Computed values

r²SCAN+rVV10 run on ZnScGaO4 (space group P4_322, No. 95) finished: total spin moment = 0.00 μB/formula unit